Calculated properties

* tetragonal SiS2, +1.12% shear strain between [110] and [001]: GGA-PBEsol E_strain 0.274 meV/atom, shear stress τ 0.360 GPa
* HfN (#189), -3% biaxial strain in the (0001) plane: SOGGA E_strain 36.30 meV/atom, mean in-plane stress (negative in compression) -15.77 GPa
* Cs2SiH6 (Fm-3m), +2% uniaxial strain along [001], other dimensions held: PET-OMAD-S (machine-learned potential) E_strain 0.495 meV/atom, applied uniaxial stress (σ > 0 for tension) 0.500 GPa
* CH7N7O4 (#7), -0.75% biaxial strain in the (001) plane: r2SCAN+D4 E_strain 0.049 meV/atom, mean in-plane stress (negative in compression) -0.128 GPa